Mobile electrons in wurtzite AlAs was studied in HSE06 + SOC, where its thermopower S with 1e+18 carriers/cm³ at 300 K equals -584 uV/K, its thermopower S with 1e+19 carriers/cm³ at 300 K equals -387 uV/K, its thermopower S with 1e+20 carriers/cm³ at 300 K equals -199 uV/K and its thermopower S with 1e+21 carriers/cm³ at 300 K equals -59 uV/K.

Mobile electrons in C16H11Cl4CsO6 (space group P-1) was studied in r²SCAN + SOC, where its thermopower S with 1e+18 carriers/cm³ at 300 K equals -651 uV/K, its thermopower S with 1e+19 carriers/cm³ at 300 K equals -453 uV/K, its thermopower S with 1e+20 carriers/cm³ at 300 K equals -258 uV/K and its thermopower S with 1e+21 carriers/cm³ at 300 K equals -92 uV/K.

ordered Zr0.25Ti0.75Ni3 (space group P4/mmm) was studied in r2SCAN, where its ρ × λ (worst axis) equals 72.6 ×10⁻¹⁶ Ω m².

Within r²SCAN+D4, SiTe (space group Cmc21) is found to have a ρ_calc of 4.46 g cm⁻³ and an energy relative to the most stable decomposition products of 63 meV/atom.

Magnesium at a substitutional site (MgC) in diamond (C) (in the growth that favours it most) was studied in r²SCAN with HSE06 band edges, where its defect formation energy at mid-gap equals 10.88 eV.

Within r²SCAN+rVV10, amorphous Ta88La12 oxide (remark: a learned potential made the glass) is found to have a harmonic vibrational heat capacity per unit mass at 100 K of 0.132 J/(g K), a harmonic vibrational heat capacity per unit mass at 150 K of 0.191 J/(g K), a harmonic vibrational heat capacity per unit mass at 200 K of 0.235 J/(g K), a harmonic vibrational heat capacity per unit mass at 250 K of 0.269 J/(g K), a harmonic vibrational heat capacity per unit mass at 300 K of 0.294 J/(g K) and a harmonic vibrational heat capacity per unit mass at 400 K of 0.328 J/(g K).

YZnPO (space group R-3m) was studied in HSE06, where its calculated bandgap energy equals 2.05 eV.

Within r2SCAN, Ca3HfSi2O9 (space group P21/c) is found to have a largest ω_LO among the polar modes of 1092 cm^-1.

Within r2SCAN, the Ag-Zn-Al compound AgZn2Al6 (space group C2/c) is found to have a main component V_zz of the EFG tensor at Ag of 3.81 ×10²¹ V/m², an Ag quadrupolar asymmetry parameter η_Q of 0.45, a main component V_zz of the EFG tensor at Zn of 1.53 ×10²¹ V/m², a Zn quadrupolar asymmetry parameter η_Q of 0.37, a Zn quadrupolar coupling constant C_Q (absolute value) of 4.52 MHz and a maximum zinc nuclear quadrupole resonance (NQR) frequency of 1.32 MHz.

the Ta-Fe-Pd compound Ta3FePd (space group Cmme) was studied in MACE-MPA-0 (machine-learned potential), where its lowest zone-center optical phonon frequency (negative if imaginary) equals 45.87 cm^-1.

Hg(OH)F (space group P212121) (at 300 K) was studied in r2SCAN, where its lattice thermal conductivity κ_L in the a direction equals 1.7 W/m-K, its lattice thermal conductivity along the b axis equals 1.0 W/m-K and its lattice thermal conductivity along the c axis equals 4.0 W/m-K.

Ta0.82Al0.18O2.32 glass was studied in r²SCAN with HSE06's shift (remark: a learned potential made the glass), where its calculated optical gap E_opt from Tauc extrapolation equals 4.668 eV and its refractive index n at λ = 633 nm equals 2.043.

Within r²SCAN with HSE06 band edges, a missing selenium atom (VSe) in Cu6Zn3Sn3Se4S8 (space group Cm) (site 2a at 0.55 0 0.08, in the growth that favours it most) (remark: further charges may be stable) is found to have a defect formation energy at mid-gap of 1.10 eV.

SmMnSbO (space group P4/nmm) was studied in r2SCAN (remark: 4f levels left out), where its energy above hull (E_hull) equals 0.0 meV/atom, its ρ_calc equals 7.01 g cm⁻³, its total magnetization excluding 4f moments equals 0.00 μB per formula unit and its formation enthalpy with spin-orbit coupling equals -1.943 eV per atom.

CaCrAmO4 (space group P-1) was studied in r²SCAN+U shifted to the HSE06 gap, where its index of refraction at 22° to the a-axis for a wavelength of 589 nm equals 2.12, its 589 nm refractive index for polarization 45° off the c-axis equals 2.17 and its index of refraction at 589 nm along a principal axis tilted 44° from b equals 2.19.

MgCd (space group Pmma) was studied in r2SCAN, where its formation energy from the elements equals -0.10 eV per atom. In the lab, it shows a formation enthalpy of -16.7 kJ/mol for MgCd (298 K).

Ti5Si2C3 MAX phase was studied in r2SCAN, where its ε″ (interband, 3 eV) equals 17 and its ε″ (interband, 5 eV) equals 11.

Within G0W0@r²SCAN (with r²SCAN's spin-orbit coupling added), Hg2CdSeS2 (space group Cm) is found to have a calculated smallest direct gap from G0W0 with spin-orbit coupling of 0.50 eV and a smallest vertical gap minus band gap by single-shot GW including spin-orbit effects of 0.00 eV.

cadmium hafnium nitride (CdHfN2) (space group R-3m) (-0.8% biaxial strain in the (0001) plane) was studied in PET-OMat-S (machine-learned potential), where its ΔE vs. the undeformed cell equals 2.256 meV/atom and its mean in-plane stress σ_∥ (positive = tensile) equals -3.534 GPa.

Within r2SCAN, lanthanum tin carbide (La6Sn2C) (space group Fm-3m) is found to have an occupation n_5d per La atom of 2.2, a mean energy of the filled lanthanum 5d states measured from the Fermi level of -1.72 eV, an occupation n_4f per La atom of 0.2, a mean energy of the filled lanthanum 4f states measured from the Fermi level of -1.48 eV, an occupation n_5s per Sn atom of 1.4 and a mean energy of the filled tin 5s states measured from the Fermi level of -7.16 eV.

Within r2SCAN, calcium platinum gallium oxide (Ca2PtGaO6) (space group P21/c) is found to have a 46 component of the elastic stiffness tensor in Voigt notation of -5.0 GPa.

The (112) facet of TlBi7O8Cl8 (space group P4mm) was studied in r²SCAN+rVV10, where its specific surface energy equals 0.61 J/m^2.

A statistically disordered mixed crystal of CdSiAs1.5P0.5 (space group I-42d) was studied in r2SCAN, where its formation energy from the elements equals -0.22 eV per atom.

sodium lithium calcium chloride (Na2LiCaCl5) (space group Cmc21) was studied in r²SCAN+rVV10 shifted to the HSE06 gap, where its photon energy hν at the 1 per micron onset of direct absorption equals 6.53 eV, its calculated absorption onset relative to the band gap equals 0.09 eV, its photon energy hν at the 10 per micron onset of direct absorption equals 7.19 eV, its α at 589 nm (direct transitions only) equals 0.00 per μm and its η_max of an ideal 0.5 μm thick solar cell (direct transitions only) equals 0.0 %.